First-principles data

crystal & symmetry & system & functional & remark & ΔE$_{sub}$ [eV] \\
\hline
VIr$_3$ & Pm$\bar{3}$m & Mn at the Ir position (Mn$_{Ir}$), 1 in every 24 substituted & vdW-DF-cx & doubtful: it includes the strain energy of another functional's geometry & 0.36 \\
Ga$_2$AlAs$_3$ & R3 & Si at the Al position (SiAl) (site 1 of 2), 1 in every 8 substituted & DFT (LDA) & doubtful: it includes the strain energy of another functional's geometry & 1.66 \\
LaCo2 & Fd-3m & Al substituting for Co, 1 in 16 & DFT-HSE06 & doubtful: the cells may be in different spin or electronic states, so their differences needn't come from the stated change & -2.49 \\
Pd$_5$Cu$_5$B$_2$ & F$\bar{4}$3m & O at the B position (OB), 1 in every 4 substituted & DFT-r2SCAN & - & 0.27 \\
Mn & I-43m & Ga substituting for Mn (site 4 of 4), 1 in 29 & DFT-PBEsol & doubtful: the cells may be in different spin or electronic states, so their differences needn't come from the stated change & 0.05 \\
YGa$_2$Sb & P4/mmm & Al at the Sb position (AlSb), 1 in every 8 substituted & PET-OMAD-S (machine-learned potential) & - & 0.12 \\
RbNa$_2$Au$_3$Bi$_2$ & R$\bar{3}$m & Sr at the Rb position (SrRb), 1 in every 4 substituted & DFT-PBEsol & - & -0.69 \\
Y2Sc2BBr5 & C2/m & Cl substituting for Br (next to 3 Sc and 1 Y), 1 in 15 & DFT-r2SCAN & - & -0.44 \\
BeAl$_2$SiN$_4$ & I$\bar{4}$2m & Cd at the Al position (CdAl), 1 in every 16 substituted & SevenNet-0 (machine-learned potential) & - & 5.53 \\
Co$_7$B$_3$ & P6$_3$mc & Fe at the Co position (FeCo) (site 1 of 3), 1 in every 28 substituted & r²SCAN+rVV10 & doubtful: it includes the strain energy of another functional's geometry & -0.10 \\
MnN & I4/mmm & As substituting for Mn, 1 in 16 & DFT-PBEsol & - & 3.04 \\
pentaniobium trisilicide (Nb$_5$Si$_3$) & Fmmm & Ga at the Si position (GaSi) (9-fold site), 1 in every 12 substituted & DFT-HSE06 & - & 0.88 \\
CaRhAl5 & P4/mmm & Zr substituting for Ca, 1 in 4 & DFT-HSE06 & - & -1.87 \\
Ru3Rh2CoAl6 & C2/m & Pd substituting for Ru (site 1 of 2), 1 in 6 & SOGGA & doubtful: it includes the strain energy of another functional's geometry & -0.83 \\
Cu$_2$Al$_2$Se$_3$Te & C2 & Br at the Se position (BrSe) (site 2 of 2), 1 in every 12 substituted & PET-OMat-S (machine-learned potential) & - & 0.97 \\
In$_3$Ga$_5$Se$_4$S$_4$ & P1 & As at the S position (AsS) (site 2 of 4), 1 in every 8 substituted & HSE06+D3(BJ) & doubtful: it includes the strain energy of another functional's geometry & 2.21 \\
RaBiO2I & Cmcm & Te substituting for I, 1 in 8 & DFT-PBEsol & doubtful: the cell isn't fully relaxed & 2.52 \\
tristrontium silicate (Sr$_3$SiO$_5$) & P4/ncc & Ag at the Sr position (AgSr) (6-fold site), 1 in every 12 substituted & r²SCAN+D4 & - & 6.58 \\
InGa2TeSe2 & P3m1 & P substituting for Te (site 2 of 2), 1 in 8 & PET-OMat-S+D3(BJ) (machine-learned potential) & - & 0.65 \\
tellurium trioxide (TeO$_3$) & R$\bar{3}$c & Ir at the Te position (IrTe), 1 in every 8 substituted & DFT-PBEsol & - & 2.20 \\
InGa$_4$Al$_3$P$_8$ & P$\bar{4}$2m & Ge at the P position (GeP) (next to 1 Al, 2 Ga and 1 In), 1 in every 16 substituted & DFT-HSE06 & doubtful: it includes the strain energy of another functional's geometry & 2.09 \\
D022 niobium trialuminide & - & Ge at the Al position (GeAl) (site 2 of 2), 1 in every 27 substituted & DFT-PBEsol & - & 0.44 \\
CuInSiTe$_4$ & I$\bar{4}$ & Cd at the In position (CdIn), 1 in every 5 substituted & SCAN+rVV10 & doubtful: it includes the strain energy of another functional's geometry & 0.44 \\
BeHgS$_2$ & P$\bar{4}$m2 & Ga at the Be position (GaBe), 1 in every 8 substituted & DFT-r2SCAN & - & 1.69 \\
Cu$_6$MnO$_8$ & I4/mmm & Al at the Cu position (AlCu), 1 in every 12 substituted & r²SCAN+rVV10 & doubtful: it includes the strain energy of another functional's geometry & -4.29 \\
Sn$_3$PtS$_4$Se$_4$ & Pm & Bi at the Sn position (BiSn) (next to 3 S and 3 Se), 1 in every 6 substituted & DFT (LDA) & doubtful: it includes the strain energy of another functional's geometry & 1.28 \\
Hf$_3$Zr$_6$N & Cmc2$_1$ & C at the N position (CN), 1 in every 4 substituted & r²SCAN+SOC & doubtful: it includes the strain energy of another functional's geometry & 2.20 \\
BaInP & Pnma & Sb at the P position (SbP), 1 in every 8 substituted & DFT (LDA) & doubtful: it includes the strain energy of another functional's geometry & 0.38 \\
La$_3$RhPt$_2$In$_3$ & P31m & Sn at the In position (SnIn), 1 in every 9 substituted & DFT-PBEsol & - & -0.49 \\
USeO$_5$ & P2$_1$/m & S at the O position (SO) (site 1 of 3), 1 in every 20 substituted & MACE-MPA-0 (machine-learned potential) & doubtful: it includes the strain energy of another functional's geometry & 2.51 \\
Ni & Fm-3m & Sn substituting for Ni, 1 in 27 & DFT-PBEsol & - & -0.31 \\
discandium carbide (Sc$_2$C) & P$\bar{3}$m1 & Co at the Sc position (CoSc), 1 in every 18 substituted & vdW-DF2 & - & 1.36 \\